orthorhombic MoW2 (Cmcm); PET-OMat-S (machine-learned potential); unit cell volume: 192.5 Å³; number of formula units Z: 4; volume per atom: 16.04 Å³
KB2F7 (P21/c); r²SCAN; unit-cell volume (40 atoms): 535.2 Å³
monoclinic ordered Sb2Se0.5Te2.5 (C2/m); LDA; unit cell volume: 600.4 Å³; number of atoms in the cell: 20
triclinic KC4O3SF9 (P-1); r2SCAN+rVV10; volume of the conventional unit cell: 447.1 Å³; number of atoms in the cell: 36
zincblende gallium(III) arsenide (F-43m); MACE-MPA-0 (machine-learned potential); cell volume: 189.0 Å³; number of formula units Z: 4
D022 trinickel aluminide; EAM (force field); conventional cell volume (8 atoms): 96.82 Å³
rhombohedral GaCuPdSr (R3m); r²SCAN; conventional cell volume (hexagonal axes, 12 atoms): 259.6 Å³
MnP-type IrSi (Pnma); OFR2; cell volume (Z = 4): 113.1 Å³
tetragonal TlInSe2 (I4/mcm); PET-OMAD-S (machine-learned potential); unit-cell volume (Z = 4): 415.9 Å³
CH4N2Te (Pnma); r2SCAN+D3(BJ)-ATM+SOC; unit cell volume (32 atoms): 439.3 Å³
orthorhombic ordered Cd0.5Zn0.5S (Pmn2_1); MACE-MPA-0 (machine-learned potential); unit cell volume (8 atoms): 184.2 Å³
cubic PbPtSi (F-43m); r²SCAN; unit cell volume: 253.8 Å³; number of formula units Z: 4
orthorhombic ordered In0.5Al0.5N (Pna2_1); r2SCAN+rVV10; cell volume: 202.1 Å³; number of atoms in the cell: 16
monoclinic Mn2GeMoO7 (Cm); MACE-MPA-0 (machine-learned potential); unit cell volume (22 atoms): 303.9 Å³
orthorhombic Zr3YN4 (Cmmm); r²SCAN; volume of the unit cell: 201.3 Å³; number of formula units Z: 2
CaZn5S4Te2 (P3m1); PET-MAD-S 1.6 (machine-learned potential); unit-cell volume (12 atoms): 287.1 Å³; volume per atom: 23.93 Å³